crystal; space group; lab value; method; refractive index at long wavelengths; electronic permittivity; refractive index at 589 nm; birefringence at long wavelengths; birefringence at 589 nm; Abbe number
Sr(HF2)F; P21/c; Sr(HF2)F (phase not stated): refractive index 1.472 (at 589 nm, greatest principal value); r²SCAN shifted to the HSE06 gap; 1.41; 2.00; 1.42; 0.063; 0.064; 110